Computed values

| Compound | Symmetry | Method | Result | experimental value |
|---|---|---|---|---|
| ScOF | Pbca, no. 61 | r2SCAN shifted to the HSE06 gap | index of refraction along a at a wavelength of 589 nm 1.85; nb(589 nm) 1.83; refractive index for 589 nm light polarised parallel to the c-axis 1.88 | - |
| parawollastonite (CaSiO3) | P21/c | r2SCAN shifted to the HSE06 gap | principal refractive index at 589 nm (36° from a) 1.63; nb(589 nm) 1.64; refractive index at 589 nm at 42° to the c axis 1.64 | refractive index 1.63 (wollastonite, monoclinic, at 589 nm, mean index, natural mineral) |
| Sc3SBr4Cl3 | P3m1, no. 156 | r2SCAN+rVV10 shifted to the HSE06 gap | RI at 589 nm (polarization ⊥ c) 2.12; refractive index for 589 nm light polarised parallel to the c-axis 2.01 | - |
| CaBi2Se4 | Cmcm | r2SCAN shifted to the HSE06 gap + spin-orbit coupling | index of refraction along a at a wavelength of 589 nm 4.37; nb(589 nm) 4.49; refractive index for 589 nm light polarised parallel to the c-axis 4.26 | - |
| Tl2CuNpCl8 | P2/m, no. 10 | r2SCAN+rVV10 shifted to the HSE06 gap | refractive index at 589 nm at 39° to the c axis 2.11; nb(589 nm) 2.19; principal refractive index at 589 nm (41° from a) 2.41 | - |
| BaCa2GeBr8 | P2/m, no. 10 | r2SCAN+rVV10 shifted to the HSE06 gap | refractive index approximately perpendicular to (001) at a wavelength of 589 nm 1.98; principal refractive index at 589 nm (6° from a) 1.99; nb(589 nm) 1.99 | - |
| K2PaF6 | P42/mnm, no. 136 | r2SCAN shifted to the HSE06 gap | RI at 589 nm (polarization ⊥ c) 1.41; refractive index for 589 nm light polarised parallel to the c-axis 1.42 | - |
| C4H6N2O3 | P212121, no. 19 | r2SCAN+rVV10 shifted to the HSE06 gap | index of refraction along a at a wavelength of 589 nm 1.55; nb(589 nm) 1.65; refractive index for 589 nm light polarised parallel to the c-axis 1.79 | - |
| KAtBr2 | R-3m, no. 166 | r2SCAN+rVV10 shifted to the HSE06 gap | RI at 589 nm (polarization ⊥ c) 1.60; refractive index for 589 nm light polarised parallel to the c-axis 2.39 | - |
| K2CdZn2S4 | C2/m | r2SCAN shifted to the HSE06 gap | refractive index approximately perpendicular to (001) at a wavelength of 589 nm 2.20; principal refractive index at 589 nm (5° from a) 2.27; nb(589 nm) 2.29 | - |
| KTl2Zn2F7 | I4/mmm, no. 139 | r2SCAN shifted to the HSE06 gap | RI at 589 nm (polarization ⊥ c) 1.77; refractive index for 589 nm light polarised parallel to the c-axis 1.76 | - |
| SrGaNbO5 | C2/c, no. 15 | r2SCAN shifted to the HSE06 gap | nb(589 nm) 2.01; refractive index at 589 nm nearly parallel to a* 2.03; refractive index at 589 nm at 5° to the c axis 2.06 | - |
| Rb2AgCdCl5 | Cmc21 | r2SCAN+rVV10 shifted to the HSE06 gap | index of refraction along a at a wavelength of 589 nm 1.77; nb(589 nm) 1.77; refractive index for 589 nm light polarised parallel to the c-axis 1.76 | - |
| AcSBr | P21/c, no. 14 | r2SCAN+rVV10 shifted to the HSE06 gap | refractive index at 589 nm nearly parallel to a* 2.13; refractive index at 589 nm at 4° to the c axis 2.19; nb(589 nm) 2.21 | - |
| Pb4I3Br5 | P3m1, no. 156 | r2SCAN+rVV10 shifted to the HSE06 gap | RI at 589 nm (polarization ⊥ c) 2.47; refractive index for 589 nm light polarised parallel to the c-axis 2.38 | - |
| PbZrO3 | R-3c, no. 167 | r2SCAN shifted to the HSE06 gap + spin-orbit coupling | RI at 589 nm (polarization ⊥ c) 2.55; refractive index for 589 nm light polarised parallel to the c-axis 2.51 | PbZrO3 (Pbam): refractive index 2.16 (at 589 nm, least principal value), refractive index 2.18 (at 589 nm, middle principal value) |
| NaCeIn2I6 | R3 | r2SCAN+U shifted to the HSE06 gap | RI at 589 nm (polarization ⊥ c) 2.07; refractive index for 589 nm light polarised parallel to the c-axis 2.03 | - |
| Ag2MnCr2Se6 | C2/m | r2SCAN shifted to the HSE06 gap | principal refractive index at 589 nm (8° from a) 3.68; nb(589 nm) 3.60; refractive index approximately perpendicular to (001) at a wavelength of 589 nm 3.88 | - |
| BaO2 | P21/c, no. 14 | r2SCAN shifted to the HSE06 gap | refractive index at 589 nm nearly parallel to a* 1.79; nb(589 nm) 1.80; refractive index at 589 nm at 3° to the c axis 1.92 | BaO2 (I4/mmm): refractive index 1.775 (at 589 nm, middle principal value) |
| CsAgI2 | I4/mcm | r2SCAN+rVV10 shifted to the HSE06 gap | RI at 589 nm (polarization ⊥ c) 2.04; refractive index for 589 nm light polarised parallel to the c-axis 2.15 | - |
| Cs2V2O(PO4)2 | P-1 | r2SCAN+U shifted to the HSE06 gap | principal refractive index at 589 nm (35° from a) 1.64; refractive index at 589 nm at 51° to the c axis 1.67; real part of the refractive index at 589 nm with the electric field 24° off the b axis 1.74 | - |
| Ag2HgF4 | Imma | r2SCAN shifted to the HSE06 gap | index of refraction along a at a wavelength of 589 nm 1.83; nb(589 nm) 1.91; refractive index for 589 nm light polarised parallel to the c-axis 1.94 | - |
| BaEuCu2Te2F2 | P4mm, no. 99 | r2SCAN shifted to the HSE06 gap | RI at 589 nm (polarization ⊥ c) 2.68; refractive index for 589 nm light polarised parallel to the c-axis 2.50 | - |
| LiCuF6 | C2/c, no. 15 | r2SCAN shifted to the HSE06 gap | principal refractive index at 589 nm (27° from a) 2.54; nb(589 nm) 2.56; refractive index at 589 nm at 29° to the c axis 2.67 | - |
| (CO2)(Cl2) | C2/m, no. 12 | r2SCAN+rVV10 shifted to the HSE06 gap | nb(589 nm) 1.46; principal refractive index at 589 nm (47° from a) 1.47; refractive index at 589 nm at 28° to the c axis 1.89 | - |
| BiAl(BO3)2 | C2 | r2SCAN shifted to the HSE06 gap + spin-orbit coupling | nb(589 nm) 1.71; refractive index at 589 nm at 49° to the c axis 1.74; principal refractive index at 589 nm (33° from a) 1.84 | - |
| K2RhTe3O12 | R-3m, no. 166 | r2SCAN shifted to the HSE06 gap | RI at 589 nm (polarization ⊥ c) 1.86; refractive index for 589 nm light polarised parallel to the c-axis 1.53 | - |
| LiPdPaS3 | Cmcm, no. 63 | r2SCAN+rVV10 shifted to the HSE06 gap | index of refraction along a at a wavelength of 589 nm 4.49; nb(589 nm) 3.17; refractive index for 589 nm light polarised parallel to the c-axis 4.34 | - |
| RbPuS4 | P4/nbm, no. 125 | r2SCAN shifted to the HSE06 gap | RI at 589 nm (polarization ⊥ c) 3.08; refractive index for 589 nm light polarised parallel to the c-axis 2.12 | - |
| PtAgTlH6 | P312, no. 149 | r2SCAN shifted to the HSE06 gap | RI at 589 nm (polarization ⊥ c) 2.68; refractive index for 589 nm light polarised parallel to the c-axis 2.55 | - |
| K2ZnCr4O14·2H2O | P-1, no. 2 | r2SCAN shifted to the HSE06 gap | principal refractive index at 589 nm (38° from a) 1.94; real part of the refractive index at 589 nm with the electric field 7° off the b axis 2.00; refractive index at 589 nm at 25° to the c axis 2.05 | - |
| Sc3AlO6 | Cmc21, no. 36 | r2SCAN shifted to the HSE06 gap | index of refraction along a at a wavelength of 589 nm 2.00; nb(589 nm) 1.97; refractive index for 589 nm light polarised parallel to the c-axis 2.00 | - |